First-principles data

Calculations on orthorhombic perovskite HoGaO3 with DFT (r2SCAN) yield a unit cell volume (Z = 4) of 217.8 Å³. With DFT (PBEsol), we obtain for ZrAl3-type MnPd3 (remark: not the ground state) a unit cell volume of 230.0 Å³ and a number of atoms in the cell of 16. Calculations on In [Fm-3m] with r²SCAN+D3(BJ) yield a unit cell volume (4 atoms) of 102.4 Å³. Calculations on In2Ta3Cl9 [C2/m] with r²SCAN+rVV10 yield a unit cell volume of 1385 Å³ and a number of formula units Z of 4. With DFT (r2SCAN), we obtain for Sc2OS [R-3m] a unit cell volume (hexagonal axes) of 170.5 Å³, a number of formula units Z of 3 and a volume per atom of 14.21 Å³. With PBE+D3, we obtain for Rb4Ge(P2Se6)2 [Pca21] a unit cell volume (Z = 4) of 2460 Å³. With Stillinger-Weber (force field), we obtain for CdHgSeTe [P3m1] a unit cell volume of 123.6 Å³, a number of formula units Z of 1 and a volume per atom of 30.89 Å³. Calculations on Ba8Zr3TiSe2S14 [P4mm] with vdW-DF3-opt2 yield a unit cell volume (28 atoms) of 770.0 Å³. With DFT (PBEsol), we obtain for Pd [Fd-3m] a unit cell volume (24 atoms) of 368.8 Å³. With DFT (PBEsol), we obtain for Ge5Si2C [Cmm2] a unit cell volume of 300.4 Å³, a number of atoms in the cell of 16 and a volume per atom of 18.77 Å³. With r²SCAN+D3(BJ), we obtain for Sc2SSeTe [Pm] a unit cell volume (10 atoms) of 248.5 Å³ and a volume per atom of 24.85 Å³. Calculations on Mn3ReGa4Si4 [I4mm] with DFT (r2SCAN) yield a unit cell volume (24 atoms) of 300.9 Å³ and a volume per atom of 12.54 Å³. Calculations on BaAuIn2Si [I4mm] with hybrid DFT (HSE06) yield a unit cell volume of 252.0 Å³ and a number of formula units Z of 2. Calculations on CsAsCl4 [Pbcm] with DFT (r2SCAN) yield a unit cell volume of 815.5 Å³ and a number of atoms in the cell of 24. With AM05, we obtain for alpha-LiBO2 a unit cell volume (Z = 4) of 156.0 Å³. With PET-OMAD-S (machine-learned potential), we obtain for Ga5Te3S2 [I4/mmm] a unit cell volume (20 atoms) of 440.6 Å³. Calculations on Y7ScMo8F48 [R-3] with r²SCAN+U yield a unit cell volume (hexagonal axes) of 3312 Å³ and a number of atoms in the cell of 192. Calculations on Sc8ZrN6 [R-3] with DFT (r2SCAN) yield a unit cell volume (hexagonal axes) of 639.9 Å³ and a number of atoms in the cell of 45. With PET-OMAD-S (machine-learned potential), we obtain for rock-salt NaCl a unit cell volume (8 atoms) of 176.6 Å³. With PET-OMat-S+D3(BJ) (machine-learned potential), we obtain for Rb2SrCd2S4 [C2/m] a unit cell volume of 506.5 Å³ and a number of atoms in the cell of 18. Calculations on Bi2FeAlO6 [R3] with DFT (PBEsol) yield a unit cell volume (hexagonal axes) of 354.2 Å³ and a number of atoms in the cell of 30. With DFT (PBEsol), we obtain for Cd4SeS3 [Amm2] a unit cell volume (16 atoms) of 410.2 Å³. Calculations on Cs2CaZn2Se3S [Cm] with DFT (PBEsol) yield a unit cell volume of 501.6 Å³, a number of atoms in the cell of 18 and a volume per atom of 27.87 Å³. With DFT (PBE), we obtain for CsSrY2Te4 [R-3m] a unit cell volume (hexagonal axes, 24 atoms) of 871.4 Å³ and a volume per atom of 36.31 Å³.